* LuTiO3Cl [C2/m], at 300 K: r2SCAN meta-GGA lattice component of thermal conductivity (κl) 3.8 W/(m K), isotopically pure lattice thermal conductivity 3.8 W/(m K), κph with boundary scattering for 100 nm grains 2.8 W/(m K), thermal diffusivity α (lattice only) 1.7 mm²/s, isochoric heat capacity Cv 2.28 MJ/(m³ K), anharmonic linewidth/frequency (heat-capacity-weighted, %) 2.7
* ZnAuF6 [P21/c], at 300 K: r2SCAN meta-GGA phononic part of the thermal conductivity for heat flow along the crystallographic a axis 3.5 W/(m K), κph ∥ b 4.0 W/(m K), c-axis phonon thermal conductivity kph 3.4 W/(m K)